Crystal & Space group & System & Theory & Remark & Result & experiment \\
\hline
monoclinic Te$_2$O$_5$ & P2$_1$, #4 & - & r2SCAN+rVV10 & - & mass density 5.76 g cm⁻³; formation energy with respect to competing phases 1 meV/atom; cohesion energy 3.82 eV per atom & density 5.69 g/cm³ \\
rhombohedral Rb$_4$MgP$_2$ & R$\bar{3}$m, #166 & - & r2SCAN meta-GGA & - & mass density 2.466 g cm⁻³; mean nearest-neighbour distance 3.004 Å; lattice parameter a 6.006 Å; lattice constant c 27.69 Å; average nearest-neighbor distance at the 2-coordinate Mg site 2.379 Å & - \\
Al4 Sb1 Si1 Te3 & #12 & - & r2SCAN+D4 & - & mass density 3.96 g cm⁻³; formation energy with respect to competing phases 47 meV/atom & - \\
rhombohedral Na$_4$Ba$_3$SrTi$_4$Ta$_4$O$_{24}$ & R3m, #160 & - & r2SCAN+rVV10 & - & mass density 6.35 g cm⁻³; formation energy with respect to competing phases 26 meV/atom; cohesion energy 6.56 eV per atom & - \\
amorphous silicon lanthanum oxynitride (La/(Si+La) = 0.28, N/(N+O) = 0.69) & - & - & r2SCAN+rVV10 & a learned potential made the glass & ρ 4.20 g cm⁻³ & - \\
orthorhombic Ni$_5$Mn$_2$O$_8$ & Immm, #71 & - & r2SCAN+U & - & mass density 5.93 g cm⁻³; formation energy with respect to competing phases 34 meV/atom & - \\
amorphous (SiO2)0.667(P2O5)0.173(B2O3)0.16 & - & - & r2SCAN+rVV10 & a learned potential made the glass; the cells have voids & ρ 2.26 g cm⁻³ & - \\
cubic NbRhSb & F$\bar{4}$3m, #216 & - & r2SCAN+rVV10 & - & mass density 8.97 g cm⁻³; formation energy with respect to competing phases 156 meV/atom; cohesion energy 5.56 eV per atom; electronic density of states at the Fermi level N(E$_F$) 0.64 per eV per atom & - \\
Ti4MoNi3 & Pmm2 & - & r2SCAN meta-GGA & - & mass density 6.73 g cm⁻³; formation energy with respect to competing phases 173 meV/atom; cohesion energy 4.96 eV per atom; electronic density of states at the Fermi level N(E$_F$) 0.84 per eV per atom & - \\
tetragonal ordered Mg$_{0.8}$Hg$_{0.2}$Se & I$\bar{4}$m2, #119 & - & r2SCAN+rVV10 & - & mass density 4.33 g cm⁻³; formation energy with respect to competing phases 27 meV/atom; cohesion energy 3.35 eV per atom & - \\
tetragonal PdV$_4$O$_9$ & P4/n, #85 & - & r2SCAN+U & - & mass density 4.94 g cm⁻³ & - \\
Ti3TlC & Pm-3m & - & r2SCAN meta-GGA & - & mass density 7.83 g cm⁻³; formation energy with respect to competing phases 15 meV/atom; cohesion energy 5.28 eV per atom; electronic density of states at the Fermi level N(E$_F$) 0.58 per eV per atom & - \\
monoclinic Y$_{12}$Zr$_{12}$ON$_{18}$ & C2/m, #12 & spin polarisation off & r2SCAN meta-GGA & - & mass density 6.25 g cm⁻³; cohesion energy 6.57 eV per atom; electronic density of states at the Fermi level N(E$_F$) 0.368 per eV per atom & - \\
rhombohedral Hf$_{11}$N$_{12}$ & R$\bar{3}$m, #166 & - & r2SCAN meta-GGA & - & mass density 13.07 g cm⁻³; formation energy with respect to competing phases 70 meV/atom; cohesion energy 7.44 eV per atom; electronic density of states at the Fermi level N(E$_F$) 0.11 per eV per atom & - \\
Sr2Zn4In3Al & P-4m2 & - & r2SCAN meta-GGA & - & mass density 5.83 g cm⁻³ & - \\
ScBiO4 & P2/c & - & r2SCAN meta-GGA & - & mass density 6.971 g cm⁻³; mean nearest-neighbour distance 2.078 Å; lattice parameter a 4.904 Å; b lattice parameter 5.803 Å; lattice constant c 5.323 Å; β (conventional cell) 91.30 deg & - \\